First-principles data

r²SCAN run on tetragonal Ca2Rh5InGa2 in P4/mbm finished: formation energy relative to the convex hull = 23 meV atom⁻¹, cohesive energy of the solid = 4.57 eV/atom, DOS at E_F = 0.39 per eV per atom, unrenormalised electronic heat capacity coefficient = 9.1 mJ/(mol K²), theoretical density = 8.24 g/cc
r²SCAN run on rhombohedral Sc2Ni15Ir2 in R-3m finished: formation energy relative to the convex hull = 80 meV atom⁻¹, cohesive energy of the solid = 5.00 eV/atom, DOS at E_F = 0.98 per eV per atom, unrenormalised electronic heat capacity coefficient = 43.7 mJ/(mol K²), theoretical density = 9.71 g/cc, formation energy with SOC = -0.158 eV/atom
r²SCAN run on Sc2CoSn6 in Cmmm finished: formation energy relative to the convex hull = 28 meV atom⁻¹, cohesive energy of the solid = 3.88 eV/atom, DOS at E_F = 0.43 per eV per atom, unrenormalised electronic heat capacity coefficient = 9.18 mJ/(mol K²), theoretical density = 7.13 g/cc, formation energy with SOC = -0.289 eV/atom
r²SCAN run on PuNi3-type YNi3 finished: constant-volume heat capacity (Cv, 50 K) = 23.6 J/(mol K), constant-volume heat capacity (Cv, 100 K) = 61.2 J/(mol K), constant-volume heat capacity (Cv, 200 K) = 86.8 J/(mol K), constant-volume heat capacity (Cv, 298 K) = 93.6 J/(mol K), constant-volume heat capacity (Cv, 600 K) = 98.4 J/(mol K), constant-volume heat capacity (Cv, 1000 K) = 99.2 J/(mol K)
PBEsol+DMFT run on tetragonal NbCuIn2 in P4/mmm finished: Sommerfeld coefficient γ = 2.644 mJ/(mol K²)
r²SCAN run on tetragonal SrNiRhGa2 in I-4m2 finished: formation energy relative to the convex hull = 36 meV atom⁻¹, cohesive energy of the solid = 4.08 eV/atom, DOS at E_F = 0.32 per eV per atom, unrenormalised electronic heat capacity coefficient = 3.75 mJ/(mol K²), theoretical density = 6.92 g/cc
r²SCAN run on tetragonal Ti4PdCu in P4/mmm finished: formation energy relative to the convex hull = 9 meV atom⁻¹, cohesive energy of the solid = 4.73 eV/atom, DOS at E_F = 0.43 per eV per atom, unrenormalised electronic heat capacity coefficient = 6.12 mJ/(mol K²), theoretical density = 6.41 g/cc
PBEsol+DMFT run on trigonal PbRu2O6 (11-20) in P-31m, 10.5 Å film finished: Sommerfeld coefficient γ = 15.561 mJ/(mol K²)
r²SCAN run on ScAgTe2 in P-3m1 finished: lowest optical phonon frequency at Γ (imaginary shown as negative) = 52.42 cm^-1, average linear CTE at 300 K = 20.52 ppm/K, in-plane (⊥ c) coefficient of linear thermal expansion at 300 K = 17.17 ppm/K, c-axis coefficient of thermal expansion (CTE) at 300 K = 27.23 ppm/K, average Grüneisen parameter at 300 K = 2.281, heat capacity at constant pressure (300 K) = 101.20 J/(mol K)
r²SCAN run on Y4CuSe3 in Cmmm finished: formation energy relative to the convex hull = 30 meV atom⁻¹, cohesive energy of the solid = 5.08 eV/atom, DOS at E_F = 0.61 per eV per atom, unrenormalised electronic heat capacity coefficient = 11.52 mJ/(mol K²), theoretical density = 5.69 g/cc
PET-MAD, harmonic, at constant volume, on a structure that the potential relaxed and DFT didn't run on tetragonal MgAu2S2 in P41212 finished: harmonic phonon heat capacity at 298 K calculated with a machine-learned potential = 113.0 J/(mol K)
r²SCAN run on HfSn in P213 finished: formation energy relative to the convex hull = 98 meV atom⁻¹, cohesive energy of the solid = 5.11 eV/atom, DOS at E_F = 0.86 per eV per atom, unrenormalised electronic heat capacity coefficient = 4.06 mJ/(mol K²), theoretical density = 10.99 g/cc, formation energy with SOC = -0.300 eV/atom